First-principles data

With r2SCAN meta-GGA, we obtain for Y7Mg (space group Fm-3m) a nearest-neighbour Y–Mg distance of 3.57 Å and a minimum Y–Y interatomic distance of 3.57 Å.
With r2SCAN meta-GGA, we obtain for Sc4BiAs2 (space group Cmcm) a nearest-neighbour Sc–As distance of 2.63 Å and a nearest-neighbour Sc–Bi distance of 2.98 Å.